Computed values

With r2SCAN+SOC, we obtain for holes in the valence band of monoclinic Bi1 La3 O3 in C2/m (remark: The undoped crystal's own electrons and holes change the coefficient by 10 μV/K or more up to 10¹⁸ per cm³ at 600 K and up to 10¹⁹ at 900 K, and the second set's often at heavier doping and lower temperature too. Those values hang on the gap, and on giving electrons and holes the same relaxation time. r2SCAN usually makes a gap too narrow. HSE06 gives these bands a gap of 0.89 eV) a highest power factor normalised by the relaxation time at 300 K of 16 ×10¹⁰ W/(m K² s), a highest power factor normalised by the relaxation time at 600 K of 41 ×10¹⁰ W/(m K² s) and a highest power factor normalised by the relaxation time at 900 K of 56 ×10¹⁰ W/(m K² s). With r2SCAN, we obtain for BaCu8As4 in I4/m a per-atom electron population of the occupied As(4p) states of 4.3 and an occupied As 4p band centre relative to E<sub>F</sub> of -3.75 eV. With HSE06 with spin-orbit coupling where it matters, at 300 K, we obtain for chalcopyrite MgSiAs<sub>2</sub> in I-42d a m*<sub>DOS</sub>,e (HSE06) of 0.34 m₀. With r2SCAN, we obtain for tetragonal Br4 K2 Pd1 in P4/mmm a dimensionless Fröhlich hole–LO-phonon coupling strength of 7.0 and a Fröhlich coupling constant α<sub>e</sub> of 3.5. With r2SCAN, we obtain for hexagonal Sn3 Sr1 Ti1 in P6<sub>3</sub>/mmc a magnitude of m<sub>s</sub>(Ti) with SOC of 0.18 Bohr magnetons. Calculations on hexagonal Al1 C2 S1 V4 in P-6m2 with r2SCAN yield a L* (CIELAB colour) of 76, a CIELAB red-green coordinate a* of -4, a CIELAB yellow-blue coordinate b* of -1 and a colour coordinate C* (CIELAB) of 4. Calculations on rhombohedral Br8 Li1 Pu3 in R-3m with r2SCAN+rVV10 yield an energy cost of exfoliation per unit area (ΔE<sub>exf</sub>) of 11.4 meV/Å^2, an E<sub>exfoliation</sub> of 60 meV per atom, a N(E<sub>F</sub>) of the monolayer of 0.43 per eV per atom and a single-layer work function Φ of 3.97 eV. With r2SCAN, we obtain for hexagonal As1 Ga1 N2 V4 in P-6m2 a Ga atomic magnetic moment μ(Ga) of -0.03 Bohr magnetons and an As atomic magnetic moment μ(As) of 0.08 Bohr magnetons.